{"compound": "Cu4Au5Ge", "space_group": "P4/mmm, #123", "method": "r2SCAN", "450 nm reflectance [%]": 58, "550 nm reflectance [%]": 67, "633 nm reflectance [%]": 73, "650 nm reflectance [%]": 74}
{"compound": "LaPt2Ga3", "space_group": "Cmcm, #63", "method": "r2SCAN", "450 nm reflectance [%]": 47, "550 nm reflectance [%]": 54, "633 nm reflectance [%]": 56, "650 nm reflectance [%]": 57}
{"compound": "BaZrSe3", "space_group": "C2221, #20", "method": "r2SCAN+rVV10", "450 nm reflectance [%]": 33, "550 nm reflectance [%]": 31, "633 nm reflectance [%]": 28, "650 nm reflectance [%]": 27}
{"compound": "Ni3Se4", "space_group": "R-3m, #166", "method": "r2SCAN+rVV10", "450 nm reflectance [%]": 57, "550 nm reflectance [%]": 64, "633 nm reflectance [%]": 70, "650 nm reflectance [%]": 69}